Computed values

Crystal & Symmetry & Functional & Result \\
\hline
Cu$_{3}$ZnGa$_{3}$ & #99 & r2SCAN meta-GGA & total magnetic moment per formula unit 0.00 μB \\
FeCoPtNi & #47 & DFT-LDA & magnetic moment per formula unit 5.33 μB \\
In2Te2Se & Cc & r2SCAN+rVV10 & net moment per formula unit 0.00 μB \\
fct CoPt & - & DFT (PBEsol) & magnetic moment 2.2 μB per formula unit \\